{"formula": "CsPbCuF6", "sg": "Imma", "xc": "r2SCAN shifted to the HSE06 gap", "refractive index extrapolated to infinite wavelength": 1.80, "high-frequency dielectric constant ε∞": 3.24, "index of refraction at 589 nm": 2.11, "Δn (long-wavelength limit)": 0.073, "birefringence at a wavelength of 589 nm": 0.415, "direct absorption edge (α = 1 μm⁻¹) [eV]": 1.60}